First-principles data

magnesium gold fluoride (MgAu₂F₈) (No. 12) was studied in LDA, where its unit-cell volume (Z = 2) equals 283.5 Å³.

Within LDA, gallium antimonide (GaSb) (No. 205) is found to have a unit-cell volume (Z = 8) of 411.5 Å³.

Within r2SCAN+U, MgVSiO₄ (No. 74) is found to have a unit-cell volume of 271.6 Å³, a number of atoms in the cell of 28 and a volume per atom of 9.700 Å³.

the Cu-Ag-Al compound CuAg₃Al₈ (No. 123) was studied in r2SCAN+rVV10, where its unit-cell volume equals 187.6 Å³ and its number of formula units Z equals 1.

Within r²SCAN, Ag (No. 166) is found to have a unit-cell volume (hexagonal axes, 9 atoms) of 156.1 Å³.

Within r2SCAN+rVV10, the Ni-Pt-Au compound NiPtAu₂ (No. 10) is found to have a unit-cell volume (4 atoms) of 61.03 Å³.

ytterbium magnesium nickel oxide (YbMg₁₁Ni₄O₁₆) (No. 139) was studied in r²SCAN, where its unit-cell volume (64 atoms) equals 611.2 Å³ and its volume per atom equals 9.550 Å³.

Within r2SCAN+rVV10, NaSrPS₄ (No. 11) is found to have a unit-cell volume (14 atoms) of 337.1 Å³ and a volume per atom of 24.08 Å³.

Within r²SCAN, YZrCN (No. 160) is found to have a unit-cell volume (hexagonal axes, 12 atoms) of 166.9 Å³ and a volume per atom of 13.91 Å³.

Within PBE0, Sr₂MgGe₂O₇ melilite is found to have a unit-cell volume of 357.1 Å³ and a number of formula units Z of 2.

Within LAK, PbB₂SnO₆ (No. 148) is found to have a unit-cell volume (hexagonal axes) of 368.1 Å³ and a number of atoms in the cell of 30.

Mn₂AsF (No. 187) was studied in r²SCAN, where its unit-cell volume (4 atoms) equals 66.88 Å³.

Within r2SCAN+U, Ca2NiWO6 (P21/c) is found to have a unit-cell volume of 229.8 Å³, a number of formula units Z of 2 and a volume per atom of 11.49 Å³.

Within PET-OMat-S (machine-learned potential), the Co-Ni-Ag-Cu compound CoNiAgCu (No. 25) is found to have a unit-cell volume of 51.47 Å³, a number of formula units Z of 1 and a volume per atom of 12.87 Å³.

K2NaLuF6 (I4/m) was studied in r²SCAN, where its unit-cell volume (Z = 2) equals 318.2 Å³.

Hg3Zn2SeTe4 (R3m) was studied in Stillinger-Weber (force field), where its unit-cell volume (hexagonal axes, 30 atoms) equals 904.6 Å³.

Within MACE-MPA-0 (machine-learned potential), AlGe₂TaO₆ (No. 225) is found to have a unit-cell volume of 464.4 Å³ and a number of atoms in the cell of 40.

KSiBH₆ (No. 160) was studied in r²SCAN, where its unit-cell volume (hexagonal axes) equals 347.5 Å³, its number of formula units Z equals 3 and its volume per atom equals 12.87 Å³.

Within PBEsol, ordered AlP₀.₅As₀.₅ (No. 8) is found to have a unit-cell volume of 347.2 Å³ and a number of atoms in the cell of 16.

Within r²SCAN, Ti3Ru2Zn (P4/mmm) is found to have a unit-cell volume of 88.02 Å³, a number of formula units Z of 1 and a volume per atom of 14.67 Å³.

Within r²SCAN, Cs₃Pd₆Te₂Se₆ (No. 38) is found to have a unit-cell volume of 1101 Å³, a number of atoms in the cell of 34 and a volume per atom of 32.38 Å³.

gold beryllium nitride (AuBe₂N) (No. 122) was studied in r²SCAN, where its unit-cell volume equals 183.4 Å³ and its number of atoms in the cell equals 16.

Within PBEsol, titanium vanadium tin oxide (Ti₅VSn₂O₂) (No. 38) is found to have a unit-cell volume (20 atoms) of 287.5 Å³.

Within PBEsol, GdY₃O₄F₄ (No. 8) is found to have a unit-cell volume (24 atoms) of 313.6 Å³ and a volume per atom of 13.06 Å³.

copper silver zinc bromide (CuAgZnBr₄) (No. 16) was studied in BLYP+U, where its unit-cell volume equals 222.3 Å³ and its number of atoms in the cell equals 7.

NaMg₂AlSeS₃ (No. 8) was studied in PBEsol, where its unit-cell volume equals 372.3 Å³ and its number of atoms in the cell equals 16.

gallium vanadium oxide (GaVO₄) (No. 65) was studied in LDA, where its unit-cell volume (Z = 2) equals 115.4 Å³.

the Zr-Ti-Au compound ZrTi₂Au₆ (No. 12) was studied in r²SCAN, where its unit-cell volume (Z = 2) equals 319.5 Å³.

barium selenide (Ba₃Se) (No. 166) was studied in HSE06, where its unit-cell volume (hexagonal axes, 12 atoms) equals 646.2 Å³.

the Mg-Au-Ga compound MgAu₂Ga (No. 194) was studied in r2SCAN+rVV10, where its unit-cell volume equals 142.8 Å³ and its number of atoms in the cell equals 8.

Within PET-OMat-S (machine-learned potential), D019 Mg₃Cd is found to have a unit-cell volume of 174.9 Å³, a number of formula units Z of 2 and a volume per atom of 21.86 Å³.

Within PBE, hafnium titanium oxide (Hf₂TiO₆) (No. 71) is found to have a unit-cell volume (Z = 2) of 189.0 Å³.